Simulation summary

crystal  space group  functional  remark  result
ZrSnTi2Te8  C2/m  r²SCAN+D3(BJ)  -  unit-cell volume (24 atoms) 716.2 Å³; volume per atom 29.84 Å³
Ti$_{2}$SnSSe$_{5}$  P3m1  r²SCAN+D3(BJ)  -  unit-cell volume 206.8 Å³; number of atoms in the cell 9
LaPtNiZn  R3m  r²SCAN+SOC  -  volume of the conventional unit cell (hexagonal axes) 234.9 Å³; number of formula units Z 3; volume per atom 19.58 Å³
Mg$_{6}$GaSb  P$\bar{6}$m2  PET-OMAD-S (machine-learned potential)  -  unit-cell volume 171.2 Å³; number of formula units Z 1
omega-phase Nb  -  r²SCAN  -  conventional cell volume 55.14 Å³; number of atoms in the cell 3; volume per atom 18.38 Å³
Au$_{2}$CuAl  Pmm2  PBEsol  -  cell volume V (4 atoms) 59.88 Å³
In$_{3}$AlNP$_{3}$  Cm  HSE06  -  volume of the conventional unit cell 338.1 Å³; number of atoms in the cell 16
GeSiS$_{4}$  I$\bar{4}$  r²SCAN+rVV10  -  volume of the unit cell 270.1 Å³; number of formula units Z 2
ErS  Fm-3m  PBE  not the ground state  unit cell volume 172.8 Å³; number of atoms in the cell 8
Sr$_{2}$HfZrO$_{6}$  P4/mmm  r²SCAN  -  unit cell volume (10 atoms) 141.2 Å³
AuZn2Ga  P4/mmm  vdW-DF2  doubtful: it relaxed to a cell whose proportions differ from the given one's by over 8%  unit cell volume 82.66 Å³; number of formula units Z 1; volume per atom 20.66 Å³
Ba4GaI3  P2/c  r²SCAN+rVV10  -  cell volume 698.4 Å³; number of atoms in the cell 16
Zr2V2MoIr  Cmcm  r²SCAN  -  unit cell volume (24 atoms) 405.5 Å³; volume per atom 16.89 Å³
Ca$_{3}$NiSi$_{3}$  C2/m  r²SCAN  -  conventional cell volume (Z = 4) 586.9 Å³
BNS2Y4  P2/m, No. 10  r²SCAN  -  cell volume V (Z = 1) 152.9 Å³; volume per atom 19.11 Å³
InB$_{3}$P$_{3}$As  P3m1  PET-MAD-S 1.6 (machine-learned potential)  -  cell volume V (Z = 1) 126.0 Å³; volume per atom 15.75 Å³